crystal & symmetry & functional & result \\
\hline
MnAcAs2 & P4/nmm & r2SCAN & crystal density 7.51 g cm⁻³; energy above the convex hull of competing phases 128 meV per atom; cohesive energy per atom 4.11 eV per atom; electronic DOS g(E_F) 0.80 per eV per atom \\
sodium thioantimonite & P2_13 & r2SCAN & formation energy from the elements -1.0 eV per atom \\